Calculated properties

Within HSE06+D3, ordered GaI0.5Br0.5 (C2/m) (under biaxial strain of -1.6% in the (001) plane) is found to have a longest distance from Br to its first shell of neighbours of 2.554 Å and a strain normal to the (001) plane of 2.352 %.